[r2SCAN+rVV10] tetragonal BiZrSc [I4/mmm]: total spin moment = 0.00 μB per formula unit
[r2SCAN+rVV10] Mg2Rh3Sb2 [R3m]: total spin moment = 0.00 μB per formula unit
[DFT-PBEsol] tetragonal AlNi3Pd3Fe [P-4m2] (remark: another spin order may be lower): total spin moment = 5.12 μB per formula unit
[GAM] orthorhombic PdNiCo [Imm2] (remark: another spin order may be lower): total spin moment = 2.96 μB per formula unit
[DFT (r2SCAN)] tetragonal AlFeTa4 [P4/mcc]: total spin moment = 0.00 μB per formula unit
[DFT (r2SCAN)] orthorhombic TlNiO3 (thallium nickelate) [Pnma]: total spin moment = 1.0 μB per formula unit
[DFT (r2SCAN)] orthorhombic Zn5Ir6Si [Immm]: total spin moment = 0.00 μB per formula unit
[DFT (r2SCAN)] monoclinic Ni5Ta3Sb5 [C2]: total spin moment = 0.00 μB per formula unit
[DFT-PBEsol] tetragonal BeNi2 [I4/mmm]: total spin moment = 0.00 μB per formula unit
[DFT (r2SCAN)] K3Ca2BiO6 [C2/m]: total spin moment = 0.00 μB per formula unit
[DFT (r2SCAN)] CaIn2 [P63/mmc]: total spin moment = 0.00 μB per formula unit
[DFT (r2SCAN)] Sr2Zn2TiN4 [P21/c]: total spin moment = 0.00 μB per formula unit
[DFT (r2SCAN)] La2SiO5 [C2/c]: total spin moment = 0.00 μB per formula unit
[DFT (r2SCAN)] triclinic Y2Ge2O7 (yttrium pyrogermanate) [P-1]: total spin moment = 0.00 μB per formula unit
[optB86b-vdW] triclinic Ge5Si3S16 [P1]: total spin moment = 0.00 μB per formula unit
[r2SCAN+rVV10] orthorhombic AgCs2F4 [Cmce] (remark: the magnetic order is undecided): total spin moment = 1.00 μB per formula unit
[DFT (r2SCAN)] tetragonal InIr5Sc2B2 [P4/mbm]: total spin moment = 0.00 μB per formula unit
[DFT (r2SCAN)] rhombohedral MnAg6F12 [R-3]: total spin moment = 1.00 μB per formula unit
[r2SCAN+rVV10] orthorhombic ThSi (thorium monosilicide) [Cmcm]: total spin moment = 0.00 μB per formula unit
[DFT (r2SCAN)] monoclinic ZrYF7 [P21]: total spin moment = 0.00 μB per formula unit
[DFT-PBE] monoclinic PdNi [C2/m]: total spin moment = 1.07 μB per formula unit
[DFT (r2SCAN)] tetragonal GaIn2Mg5 [I4/mcm]: total spin moment = 0.00 μB per formula unit
[DFT (r2SCAN)] Li3Pd [Fm-3m]: total spin moment = 0.00 μB per formula unit
[DFT-PBE] trigonal CoK2H7 [P3m1]: total spin moment = 0.00 μB per formula unit
[DFT-PBEsol] hexagonal AgNi2Mg3La3 [P-62m]: total spin moment = 0.00 μB per formula unit
[r2SCAN+rVV10] rhombohedral MoPb12NaS14 [R-3] (remark: the magnetic order is undecided): total spin moment = 3.00 μB per formula unit
[DFT (r2SCAN)] tetragonal Ni9Fe2As [P4/mmm] (remark: another spin order may be lower): total spin moment = 11.73 μB per formula unit
[r2SCAN+rVV10] monoclinic MoO3·2H2O [C2/m]: total spin moment = 0.00 μB per formula unit
[r2SCAN+rVV10] ZnN2O2F4 [Pmmn]: total spin moment = 0.00 μB per formula unit
[BEEF-vdW] B2 CoFe [Pm-3m]: total spin moment = 4.6 μB per formula unit
[r2SCAN+rVV10] CsFePO4 [Pnma]: total spin moment = 0.00 μB per formula unit
[DFT (r2SCAN)] Os2MnAl [Fm-3m]: total spin moment = 0.00 μB per formula unit